DFT results

Ta (space group Im-3m), +1% biaxial strain in the (001) plane by GGA-PBEsol => basal-plane ρλ 4.241 10⁻¹⁶ Ω m², ρλ figure of merit for c-axis transport 4.019 10⁻¹⁶ Ω m², energy difference ΔE with respect to the unstrained lattice 2.734 meV per atom, average in-plane stress (σ$_{xx}$ + σ$_{yy}$)/2 (tensile > 0) 2.351 GPa
alpha-titanium (space group No. 194), -2.4% biaxial strain in the (0001) plane by r²SCAN => basal-plane ρλ 14.04 10⁻¹⁶ Ω m², ρλ figure of merit for c-axis transport 10.28 10⁻¹⁶ Ω m², energy difference ΔE with respect to the unstrained lattice 13.82 meV per atom, average in-plane stress (σ$_{xx}$ + σ$_{yy}$)/2 (tensile > 0) -5.548 GPa
YGa$_{2}$ (space group No. 191) by r²SCAN => basal-plane ρλ 14.19 10⁻¹⁶ Ω m², ρλ figure of merit for c-axis transport 18.15 10⁻¹⁶ Ω m²
rock-salt hafnium mononitride (space group No. 225), +3% uniaxial strain along [001] by optB86b-vdW => basal-plane ρλ 6.514 10⁻¹⁶ Ω m², ρλ figure of merit for c-axis transport 7.028 10⁻¹⁶ Ω m², energy difference ΔE with respect to the unstrained lattice 16.69 meV per atom, axial stress under uniaxial loading (tensile positive) 15.04 GPa
fluorite-type cobalt disilicide (space group No. 225), +1.5% uniaxial strain along [001] by r²SCAN => basal-plane ρλ 9.581 10⁻¹⁶ Ω m², ρλ figure of merit for c-axis transport 9.102 10⁻¹⁶ Ω m², energy difference ΔE with respect to the unstrained lattice 1.149 meV per atom, axial stress under uniaxial loading (tensile positive) 2.025 GPa
face-centered cubic gold, +2% biaxial strain in the (001) plane, other dimensions held by GGA-PBEsol => basal-plane ρλ 8.577 10⁻¹⁶ Ω m², ρλ figure of merit for c-axis transport 8.653 10⁻¹⁶ Ω m², energy difference ΔE with respect to the unstrained lattice 13.33 meV per atom, average in-plane stress (σ$_{xx}$ + σ$_{yy}$)/2 (tensile > 0) 6.106 GPa
TaMo$_{2}$ (space group No. 164) by AM05 => basal-plane ρλ 7.730 10⁻¹⁶ Ω m², ρλ figure of merit for c-axis transport 6.919 10⁻¹⁶ Ω m²
NiAs-type ScTe (space group P63/mmc), +1.2% uniaxial strain along [0001] by GGA-PBEsol => basal-plane ρλ 20.69 10⁻¹⁶ Ω m², ρλ figure of merit for c-axis transport 12.34 10⁻¹⁶ Ω m², energy difference ΔE with respect to the unstrained lattice 0.626 meV per atom, axial stress under uniaxial loading (tensile positive) 0.683 GPa
Pd2CuSb (space group P3m1) by GGA-PBEsol => basal-plane ρλ 10.19 10⁻¹⁶ Ω m², ρλ figure of merit for c-axis transport 19.00 10⁻¹⁶ Ω m²
B2 CoAl (space group Pm-3m), -0.5% biaxial strain in the (001) plane by r²SCAN => basal-plane ρλ 20.41 10⁻¹⁶ Ω m², ρλ figure of merit for c-axis transport 18.61 10⁻¹⁶ Ω m², energy difference ΔE with respect to the unstrained lattice 0.700 meV per atom, average in-plane stress (σ$_{xx}$ + σ$_{yy}$)/2 (tensile > 0) -1.884 GPa
AlB2-type yttrium diboride, -2.4% biaxial strain in the (0001) plane by r²SCAN => basal-plane ρλ 9.930 10⁻¹⁶ Ω m², ρλ figure of merit for c-axis transport 14.39 10⁻¹⁶ Ω m², energy difference ΔE with respect to the unstrained lattice 17.47 meV per atom, average in-plane stress (σ$_{xx}$ + σ$_{yy}$)/2 (tensile > 0) -9.899 GPa
AlB2-type magnesium diboride by GGA-PBEsol => basal-plane ρλ 8.372 10⁻¹⁶ Ω m², ρλ figure of merit for c-axis transport 10.46 10⁻¹⁶ Ω m²
TiWN (space group No. 156), on the lattice of TiWC by GGA-PBEsol => basal-plane ρλ 10.15 10⁻¹⁶ Ω m², ρλ figure of merit for c-axis transport 9.213 10⁻¹⁶ Ω m²
VTaB$_{2}$ (space group No. 187) by GGA-PBEsol => basal-plane ρλ 49.80 10⁻¹⁶ Ω m², ρλ figure of merit for c-axis transport 22.25 10⁻¹⁶ Ω m²
Hf$_{2}$NbC$_{2}$N (space group No. 156) by GGA-PBEsol => basal-plane ρλ 12.34 10⁻¹⁶ Ω m², ρλ figure of merit for c-axis transport 18.36 10⁻¹⁶ Ω m², ν$_{H}$ 0.217, v$_{L}$ (polycrystal) 6.763 km s⁻¹, shear sound speed (polycrystalline) 4.064 km s⁻¹, elastic Debye temperature θ$_{D}$ 591.2 K
PdTe2 (space group P-3m1), +1.6% biaxial strain in the (0001) plane by GGA-PBE => basal-plane ρλ 12.94 10⁻¹⁶ Ω m², ρλ figure of merit for c-axis transport 15.38 10⁻¹⁶ Ω m², energy difference ΔE with respect to the unstrained lattice 4.377 meV per atom, average in-plane stress (σ$_{xx}$ + σ$_{yy}$)/2 (tensile > 0) 1.734 GPa